First-principles data

Crystal; Symmetry; Functional; Result
CaTi2Ir2; I4/mmm; r2SCAN; "volume of the conventional unit cell 193.8 Å³; number of atoms in the cell 10"
CsCoTiO4; P21/m; r²SCAN+rVV10; "volume of the conventional unit cell 201.3 Å³; number of atoms in the cell 14"
Ga4AsN3; P-43m; r2SCAN; "volume of the conventional unit cell 111.1 Å³; number of atoms in the cell 8"
ZnSiPSb; #160; PET-MAD-S 1.6 (machine-learned potential); "volume of the conventional unit cell (hexagonal axes) 279.8 Å³; number of atoms in the cell 12; volume per atom 23.32 Å³"
V7Hg2; #139; r2SCAN; "volume of the conventional unit cell 277.2 Å³; number of atoms in the cell 18"
Rb2PbCl6; #225; PBEsol; "volume of the conventional unit cell 1059 Å³; number of formula units Z 4; volume per atom 29.43 Å³"
Ba2Au; #64; r2SCAN; "volume of the conventional unit cell 607.8 Å³; number of atoms in the cell 12; volume per atom 50.65 Å³"
Fe3Co3Pt2; Pmm2; PBEsol; volume of the conventional unit cell (Z = 1) 98.41 Å³
PdPt7Si4; #121; r2SCAN; "volume of the conventional unit cell 370.1 Å³; number of formula units Z 2"
CdHgS2; #160; PBE; "volume of the conventional unit cell (hexagonal axes) 318.6 Å³; number of atoms in the cell 12"
rock-salt BaO; Fm-3m; r²SCAN0; "volume of the conventional unit cell 168.2 Å³; number of formula units Z 4"
SrCu2O4; #72; PBEsol; volume of the conventional unit cell (28 atoms) 382.5 Å³
V5Si3; I4/mcm; r2SCAN; "volume of the conventional unit cell 416.0 Å³; number of atoms in the cell 32"
CaAgBiO4; I-4; PBEsol; "volume of the conventional unit cell 277.7 Å³; number of formula units Z 2; volume per atom 19.83 Å³"
Mg3HfPd4Cd2; #12; PBEsol; "volume of the conventional unit cell 344.2 Å³; number of formula units Z 2"
Ga2Se2S3; #8; PET-MAD-S 1.6 (machine-learned potential); "volume of the conventional unit cell 324.6 Å³; number of formula units Z 2; volume per atom 23.19 Å³"
CuAuB2S4; #1; PET-OMat-S (machine-learned potential); "volume of the conventional unit cell 137.3 Å³; number of atoms in the cell 8; volume per atom 17.17 Å³"
SrLaGa8; #12; PBEsol; "volume of the conventional unit cell 404.7 Å³; number of atoms in the cell 20"
Zr4NiCu; P4/mmm; HSE06; volume of the conventional unit cell (6 atoms) 113.7 Å³
Rb2Sn2Te3; #14; r²SCANh; "volume of the conventional unit cell 1163 Å³; number of atoms in the cell 28; volume per atom 41.52 Å³"
Al6N5As; #8; PBEsol; "volume of the conventional unit cell 288.9 Å³; number of atoms in the cell 24"
SrSn2Se4; #43; optB88-vdW; "volume of the conventional unit cell (224 atoms) 6778 Å³; volume per atom 30.26 Å³"
NaAgTiF6; #149; r²SCAN+rVV10; volume of the conventional unit cell (9 atoms) 120.3 Å³
Ga4AlP2Sb3; #8; HSE12s; "volume of the conventional unit cell 503.1 Å³; number of formula units Z 2; volume per atom 25.15 Å³"
Ruddlesden–Popper LiLaTiO4; -; PET-MAD-S 1.6 (machine-learned potential); volume of the conventional unit cell (14 atoms) 171.2 Å³
MgAl3NOF12; #25; r²SCAN+rVV10; volume of the conventional unit cell (18 atoms) 205.4 Å³
Y3Al5N8; #8; PBEsol; "volume of the conventional unit cell 413.4 Å³; number of formula units Z 2"
AgAuS; #63; PBEsol; volume of the conventional unit cell (12 atoms) 238.7 Å³
Nd3Mn6Al2; I-42m; PBE; volume of the conventional unit cell (44 atoms) 835.6 Å³
beta-Hf; -; r2SCAN; "volume of the conventional unit cell 44.32 Å³; number of atoms in the cell 2"
W2I3Br3; #189; r²SCAN+U+rVV10; "volume of the conventional unit cell 275.0 Å³; number of formula units Z 1; volume per atom 34.37 Å³"
TaW6; #12; PET-MAD-S 1.6 (machine-learned potential); "volume of the conventional unit cell 226.7 Å³; number of formula units Z 2"